DFT results

Compound; Space group; System; Method; Result
LaPd6Te2; I4mm; -; r2SCAN; states at the Fermi level 0.40 per eV per atom
Sc2HgSe2Te2; No. 5; -; PET-OMat-S (machine-learned potential); lowest optical phonon at the zone centre (negative if imaginary) 23.27 cm⁻¹
Sc-Zn-Al compound Sc3ZnAl; No. 63; -; r2SCAN; states at the Fermi level 0.61 per eV per atom
strontium zirconium titanium oxide Sr2ZrTiO6; No. 12; -1.6% equibiaxial strain in (001); r2SCAN+D3(BJ)-ATM; volume 12.6 Å³/atom
corundum-type Mg4Nb2O9(0001)/tetragonal SnO(001) junction; -; -; r2SCAN+rVV10 with HSE06 band edges; "valence offset (film less substrate) -2.68 eV; conduction offset (film less substrate) 2.33 eV"
scheelite-type calcium molybdate; -; K_Ca center, 1-in-4 replacement; PBEsol; substitution energy 5.53 eV
Ag3NO3Se; No. 161; Co_Ag center, 1-in-12 replacement; r2SCAN; substitution energy 0.20 eV
Nb2Te5; C2/m; -; r2SCAN+rVV10; "density 6.93 g/cm³; energy above competing phases 14 meV/atom; cohesive energy 4.20 eV/atom; states at Fermi level 0.10 per eV per atom"
PaMn2Si2C; P4/mmm; -; r2SCAN; "electrons per atom (filled shells, Pa 6d) 3.3; electrons per atom (filled shells, Pa 5f) 1.7; band centre from the Fermi level (filled shells, Pa 5f) -1.42 eV; electrons per atom (filled shells, Mn 3d) 5.7; band centre from the Fermi level (filled shells, Mn 3d) -2.78 eV; electrons per atom (filled shells, Si 3p) 2.8"
Y-Mg-Cu compound YMg11Cu; No. 12; -; r2SCAN; "elastic constant (C44) 42.4 GPa; elastic constant (C55) 31.8 GPa; elastic constant (C66) 28.4 GPa; elastic constant (C15) 1.2 GPa; elastic constant (C25) -4.4 GPa; elastic constant (C35) 1.4 GPa"
HgCd5S2Te4; No. 156; -; HSE06; "calculated smallest direct gap 0.736 eV; hole mass (harmonic mean over directions) 0.231 m_e"
Mn-Co compound MnCo; No. 25; -; r2SCAN; "mean Bader charge (Mn) 0.29 e; mean Bader charge (Co) -0.29 e"